Simulation summary

1. HfNbNi in Ima2: SevenNet-0 (machine-learned potential) B_0 160 GPa
2. Cu2GeSiZr in Cmcm: TM electronic density of states near the Fermi level (within about 0.4 eV) 0.274 states/eV per atom